crystal & space group & theory & spin moment of Cr [μB] \\
\hline
Sc3CrO6 & R-3 & B3LYP & 2.48 \\